Computed values

Calculations on LiPb2PdO6 [P21/c, monoclinic] with r2SCAN yield a Pb 6s orbital occupancy per atom of 1.3, a barycentre of the filled part of the Pb 6s band referenced to the Fermi energy of -7.72 eV, a Pb 6p orbital occupancy per atom of 0.9, a barycentre of the filled part of the Pb 6p band referenced to the Fermi energy of -4.84 eV, a Pd 4d orbital occupancy per atom of 7.8 and a barycentre of the filled part of the Pd 4d band referenced to the Fermi energy of -5.16 eV.
Calculations on Sc2CoNiAl4 [Amm2, orthorhombic] with r2SCAN yield a Sc 3d orbital occupancy per atom of 1.8, a barycentre of the filled part of the Sc 3d band referenced to the Fermi energy of -1.88 eV, a Co 3d orbital occupancy per atom of 8.1, a barycentre of the filled part of the Co 3d band referenced to the Fermi energy of -1.48 eV, a Ni 3d orbital occupancy per atom of 8.9 and a barycentre of the filled part of the Ni 3d band referenced to the Fermi energy of -2.25 eV.
With r2SCAN, we obtain for SrMg2Pt [Cmcm] a Pt 5d orbital occupancy per atom of 9.6 and a barycentre of the filled part of the Pt 5d band referenced to the Fermi energy of -3.21 eV.
With r2SCAN, we obtain for filled β-Mn-type Mo3Rh2N a Mo 4d orbital occupancy per atom of 4.9, a barycentre of the filled part of the Mo 4d band referenced to the Fermi energy of -2.95 eV, a Rh 4d orbital occupancy per atom of 8.1, a barycentre of the filled part of the Rh 4d band referenced to the Fermi energy of -3.15 eV, a N 2p orbital occupancy per atom of 4.0 and a barycentre of the filled part of the N 2p band referenced to the Fermi energy of -6.16 eV.
Calculations on Fe2NiPd9 [P4/mmm, tetragonal] with r2SCAN yield a Fe 3d orbital occupancy per atom of 6.3, a barycentre of the filled part of the Fe 3d band referenced to the Fermi energy of -4.04 eV, a Ni 3d orbital occupancy per atom of 8.6, a barycentre of the filled part of the Ni 3d band referenced to the Fermi energy of -2.32 eV, a Pd 4d orbital occupancy per atom of 9.3 and a barycentre of the filled part of the Pd 4d band referenced to the Fermi energy of -2.94 eV.
With r2SCAN, we obtain for Zr2Fe3Ge [P63/mmc, hexagonal] a Ge 4p orbital occupancy per atom of 3.3 and a barycentre of the filled part of the Ge 4p band referenced to the Fermi energy of -3.67 eV.
With r2SCAN, we obtain for FrIrTeO6 [Imma, orthorhombic] an Ir 5d orbital occupancy per atom of 6.3, an Ir 5d-band center vs. VBM (occupied states) of -4.33 eV, a Te 5s orbital occupancy per atom of 0.7, a Te 5s-band center vs. VBM (occupied states) of -10.77 eV, a Te 5p orbital occupancy per atom of 1.3 and a Te 5p-band center vs. VBM (occupied states) of -6.80 eV.
With r2SCAN+rVV10, we obtain for CaLa2MgN [P4/mmm, tetragonal] a La 5d orbital occupancy per atom of 2.3, a barycentre of the filled part of the La 5d band referenced to the Fermi energy of -1.33 eV, a La 4f orbital occupancy per atom of 0.2, a barycentre of the filled part of the La 4f band referenced to the Fermi energy of -1.60 eV, a N 2p orbital occupancy per atom of 4.2 and a barycentre of the filled part of the N 2p band referenced to the Fermi energy of -2.69 eV.
Calculations on SrCa2PbS4 [Imma, orthorhombic] with r2SCAN+rVV10 yield a Pb 6s orbital occupancy per atom of 2.0, a Pb 6s-band center vs. VBM (occupied states) of -6.52 eV, a Pb 6p orbital occupancy per atom of 1.6, a S 3p orbital occupancy per atom of 5.3 and a S 3p-band center vs. VBM (occupied states) of -1.81 eV.
With r2SCAN, we obtain for Rb2LiGa3F12 [R-3m, rhombohedral] a F 2p orbital occupancy per atom of 5.7 and a F 2p-band center vs. VBM (occupied states) of -1.56 eV.
Calculations on AgAlGeSe4 [I-4, tetragonal] with r2SCAN+rVV10 yield an Ag 4d orbital occupancy per atom of 9.8, an Ag 4d-band center vs. VBM (occupied states) of -2.92 eV, an Al 3p orbital occupancy per atom of 1.7, a Ge 4s orbital occupancy per atom of 1.3, a Ge 4s-band center vs. VBM (occupied states) of -9.46 eV and a Ge 4p orbital occupancy per atom of 2.2.
With r2SCAN+rVV10, we obtain for Ta3TeI7 [P3m1, trigonal] a Ta 5d orbital occupancy per atom of 4.0, a Ta 5d-band center vs. VBM (occupied states) of -2.23 eV, a Te 5s orbital occupancy per atom of 1.8, a Te 5s-band center vs. VBM (occupied states) of -11.01 eV, a Te 5p orbital occupancy per atom of 4.1 and a Te 5p-band center vs. VBM (occupied states) of -2.68 eV.
With r2SCAN, we obtain for TiNbZn [P4/nmm] a Ti 3d orbital occupancy per atom of 3.0, a barycentre of the filled part of the Ti 3d band referenced to the Fermi energy of -1.47 eV, a Nb 4d orbital occupancy per atom of 4.4, a barycentre of the filled part of the Nb 4d band referenced to the Fermi energy of -1.69 eV, a Zn 3d orbital occupancy per atom of 9.9 and a barycentre of the filled part of the Zn 3d band referenced to the Fermi energy of -7.74 eV.
With r2SCAN, we obtain for LaMg4Co [Pmma] a La 5d orbital occupancy per atom of 2.9, a barycentre of the filled part of the La 5d band referenced to the Fermi energy of -1.68 eV, a La 4f orbital occupancy per atom of 0.3, a barycentre of the filled part of the La 4f band referenced to the Fermi energy of -1.40 eV, a Co 3d orbital occupancy per atom of 8.2 and a barycentre of the filled part of the Co 3d band referenced to the Fermi energy of -1.50 eV.
With r2SCAN+U, we obtain for Ti3V2W(PO4)6 [R3, rhombohedral] a P 3p orbital occupancy per atom of 1.0, a P 3p-band center vs. VBM (occupied states) of -7.69 eV, an O 2p orbital occupancy per atom of 5.0 and an O 2p-band center vs. VBM (occupied states) of -5.45 eV.
Calculations on Ti2Ni2Cu2InGa [P-4m2, tetragonal] with r2SCAN yield a Ti 3d orbital occupancy per atom of 3.0, a barycentre of the filled part of the Ti 3d band referenced to the Fermi energy of -2.07 eV, a Ni 3d orbital occupancy per atom of 8.9, a barycentre of the filled part of the Ni 3d band referenced to the Fermi energy of -2.04 eV, a Cu 3d orbital occupancy per atom of 9.7 and a barycentre of the filled part of the Cu 3d band referenced to the Fermi energy of -3.61 eV.